Computed values

| Formula | Space group | System | Functional | Remark | Result |
|---|---|---|---|---|---|
| Ga<sub>2</sub>Ni<sub>3</sub>Ca | P6/mmm, no. 191 | - | r2SCAN | - | width of hyperbolic range 0.00 eV; mean interband ε2 from 800 to 2500 nm 41 |
| Ca<sub>3</sub>K<sub>2</sub>Cl<sub>8</sub> | C2/m, no. 12 | - | r2SCAN+rVV10 | - | mean electron mass 0.56 m_e |
| Ni<sub>2</sub>Y<sub>4</sub>SiGe<sub>3</sub> | Cm, no. 8 | - | rVV10 | doubtful: it includes the strain energy of another functional's geometry | energy of mixing from Y2NiSi2 and Y2NiGe2 in the C2/m structure 7.215 meV/atom |
| Mg<sub>3</sub>BeS<sub>2</sub>Se<sub>2</sub> | R3m, no. 160 | - | r2SCAN | - | static permittivity 7.2 |
| C<sub>4</sub>H<sub>18</sub>Cl<sub>6</sub>Hg<sub>3</sub>N<sub>2</sub>O<sub>2</sub>S<sub>2</sub> | P-1, no. 2 | electrons | r2SCAN + SOC | - | highest power factor over relaxation time (300 K) 4.8 ×10¹⁰ W/(m K² s); highest power factor over relaxation time (600 K) 9.7 ×10¹⁰ W/(m K² s); highest power factor over relaxation time (900 K) 11 ×10¹⁰ W/(m K² s) |
| Si<sub>0.8</sub>Ca<sub>0.2</sub>O<sub>1.31</sub>N<sub>0.33</sub>/GaN interface | - | - | dielectric-dependent PBE0 | a learned potential made the glass | calculated insulator gap 6.890 eV |
| PbZrO<sub>3</sub> (lead zirconate) | Amm2, no. 38 | - | TASK | - | median energy of the optical transitions 8.077 eV |
| Cu<sub>2</sub>SiTe<sub>3</sub> | Cc, no. 9 | - | r2SCAN + SOC | - | valence split off energy 0.49 eV; valence spin splitting 16 meV; valence spin splitting coefficient α 0.49 eV Å; conduction spin splitting 66 meV |
| PtTaS<sub>5</sub> | Cmcm, no. 63 | holes | r2SCAN + SOC | The undoped crystal's own electrons and holes change the coefficient by 10 μV/K or more up to 10²⁰ per cm³ at 300 K, up to 10²¹ at 600 K and up to 10²¹ at 900 K, and the second set's often at heavier doping and lower temperature too. Those values hang on the overlap, and on giving electrons and holes the same relaxation time. r2SCAN can close a real gap. HSE06 gives these bands no gap | highest power factor over relaxation time (600 K) 1.5 ×10¹⁰ W/(m K² s); highest power factor over relaxation time (900 K) 1.2 ×10¹⁰ W/(m K² s) |
| Au<sub>2</sub>La<sub>8</sub>Si | C2/m, no. 12 | - | r2SCAN | - | energy of formation -0.47 eV/atom |
| NiAl(110) deposited on Ta<sub>2</sub>C(01−12) | - | - | r2SCAN+rVV10 | - | work of separation 3.28 J/m²; work of adhesion (at most twice the metal's surface energy) 3.28 J/m²; contact angle 50 degrees; spacing 1.87 Å |
| Co<sub>7</sub>Te<sub>4</sub>O<sub>12</sub>Br<sub>6</sub> | C2/c, no. 15 | - | r2SCAN+U shifted to the HSE06 gap | - | onset of direct absorption at 1 per μm 4.23 eV; calculated onset above band gap 0.41 eV; onset of direct absorption at 10 per μm 4.54 eV; direct absorption at 589 nm 0.00 per μm; efficiency of an ideal solar cell 0.5 μm thick by direct absorption 0.0 % |
| KH3Cu2S2O10 | C2/m | - | PBEsol+SOC | - | net moment 0.11 μB/atom |
| FeAsP | P2<sub>1</sub>2<sub>1</sub>2<sub>1</sub>, no. 19 | - | r2SCAN | - | density 6.51 g/cm³; cohesive energy 3.90 eV/atom |
| Be<sub>4</sub>Na<sub>10</sub>Si<sub>4</sub>O<sub>17</sub> | P-43m, no. 215 | - | r2SCAN | - | strongest Raman line 845 cm-1; strongest Raman line percent of area 43; strongest Raman line efficiency 20 ×10⁻⁹ per cm per sr; total Raman efficiency 48 ×10⁻⁹ per cm per sr; mean electronic permittivity 2.45 |
| Zr<sub>3</sub>As<sub>2</sub>P | P-3m1, no. 164 | - | r2SCAN | - | energy of formation -1.36 eV/atom |
| CaGeSiO<sub>5</sub>(110) slab | C2/c, no. 15 | O termination above Ca | r2SCAN | - | surface energy 1.17 J/m2 |
| Pb<sub>3</sub>Sn<sub>2</sub>Se<sub>2</sub>Te<sub>3</sub> | R3m, no. 160 | uniaxially strained by -2.4% along [1-100] | MACE-MPA-0 (machine-learned potential) | - | lowest optical phonon at the zone centre (negative if imaginary) 25.94 cm⁻¹ |
| brushite (CaHPO<sub>4</sub>·2H<sub>2</sub>O) | - | - | r2SCAN+rVV10 | - | highest phonon frequency 3637 cm-1; highest longitudinal phonon frequency at gamma 3637 cm-1; mean phonon frequency 922 cm-1; Debye temperature of the mean phonon frequency 1769 K; widest phonon gap 1281 cm-1; zero point energy 171.5 meV/atom |
| Os<sub>3</sub>Ba<sub>2</sub>RbO<sub>12</sub> | R-3m, no. 166 | - | r2SCAN | - | field gradient Vzz (Rb) -0.72 ×10²¹ V/m²; field gradient's asymmetry (Rb) 0.00; quadrupole coupling size (Rb) 2.33 MHz; highest NQR line (Rb) 1.16 MHz; field gradient Vzz (Ba) -6.79 ×10²¹ V/m²; field gradient's asymmetry (Ba) 0.00 |
| In<sub>6</sub>TeO<sub>12</sub> | R-3, no. 148 | point defect V<sub>Te</sub> | r2SCAN with HSE06 band edges | further charges may be stable | transition level above valence band (+4/+3) 1.04 eV; transition level below conduction band (+4/+3) 1.83 eV; transition level above valence band (+3/-1) 1.85 eV; transition level below conduction band (+3/-1) 1.02 eV; transition level above valence band (-1/-2) 2.54 eV; transition level below conduction band (-1/-2) 0.33 eV |
| Li<sub>2</sub>BeBr<sub>4</sub> | I-42m, no. 121 | - | r2SCAN | doubtful | hole mass (harmonic mean over directions) 2.481 m_e |
| NbTiC<sub>2</sub> | R-3m, no. 166 | - | r2SCAN | - | logarithmic mean energy of the phonons that couple in r2SCAN 36.4 meV; London penetration depth without defects in r2SCAN 42 nm; coherence length without defects in r2SCAN 120 nm; spread of the superconducting gap over the Fermi surface in r2SCAN 37 %; product of λ and the phonons' mean square energy in r2SCAN 1313 meV²; depairing current density without defects 48 MA/cm² |
| Ti2CN | P4/mmm | - | isotropic Eliashberg theory in r2SCAN | - | superconducting temperature by isotropic Eliashberg theory 2.6 K |